DFT results

## scheelite-type yttrium orthoarsenate (I4₁/a), neutral O vacancy (V_O)
HSE06 results
change in total supercell magnetisation on introducing a vacancy: 0.00 μB

## Ru₄Ta₅O₁₈ (P4₂/mnm), neutral O vacancy (V_O)
r²SCAN results
change in total supercell magnetisation on introducing a vacancy: 0.00 μB

## Ni₇Ti₉O₂₄ (R3), neutral O vacancy (V_O)
r²SCAN results
change in total supercell magnetisation on introducing a vacancy: 0.01 μB

## NiRu3Sb8 (P2/m), neutral Ni vacancy
r²SCAN results
change in total supercell magnetisation on introducing a vacancy: -1.97 μB

## K₂FeF₅ (C2/m), neutral Fe vacancy (V_Fe)
r2SCAN+U results
change in total supercell magnetisation on introducing a vacancy: 2 μB

## TlHg₃Se₂ (C2/m), neutral Se vacancy (V_Se)
r2SCAN+rVV10 results
change in total supercell magnetisation on introducing a vacancy: 0.00 μB

## K₂Zn₅As₄ (Cmcm), neutral Zn vacancy (V_Zn)
r²SCAN results
change in total supercell magnetisation on introducing a vacancy: 0.00 μB

## LaCuTe₂ (P2₁/c), neutral Cu vacancy (V_Cu)
r2SCAN+rVV10 results
change in total supercell magnetisation on introducing a vacancy: 0.00 μB

## Sr₃Zn₂As₂Se₂ (R3̄m), neutral Se vacancy (V_Se)
r2SCAN+rVV10 results
change in total supercell magnetisation on introducing a vacancy: 0.12 μB

## Mg₂CdTe₃ (Cc), neutral Mg vacancy (V_Mg)
r²SCAN results
change in total supercell magnetisation on introducing a vacancy: 0.00 μB

## ScCrO3 (R-3), neutral Sc vacancy
r²SCAN results
change in total supercell magnetisation on introducing a vacancy: 2.98 μB

## PrNiSb (F4̄3m), neutral Ni vacancy (V_Ni)
r2SCAN+rVV10 results
remark: 4f moments left out
change in total supercell magnetisation on introducing a vacancy: 0.00 μB